Simulation summary

Within r²SCAN+rVV10, the (100) surface of Mg3HgSe4 (P-43m) is found to have a hydrogen adsorption energy E_ads using this trial's XC functional of 0.61 eV.